[EAM (force field)] cubic Co₄CuTa (F-43m): bulk modulus B = 169 GPa
[r2SCAN meta-GGA] hexagonal HfSn₆Ta₆ (P6/mmm): bulk modulus B = 129 GPa
[GGA-PBEsol] cubic Ca₃OZn (Pm-3m): bulk modulus B = 51 GPa
[r2SCAN meta-GGA] trigonal RbInMo₂O₈ (rubidium indium molybdate) (P-3m1): bulk modulus B = 32 GPa
[HSE06 hybrid DFT] tetragonal Cu₃Mg₄Pd (P4/mmm): bulk modulus B = 73 GPa
[r2SCAN meta-GGA] orthorhombic O₄WY (Cmmm): bulk modulus B = 195 GPa
[r2SCAN+rVV10] rhombohedral HfI₆In₂ (R-3): bulk modulus B = 14 GPa
[r2SCAN meta-GGA] monoclinic AlGe₂Pt₄Si (P2₁): bulk modulus B = 170 GPa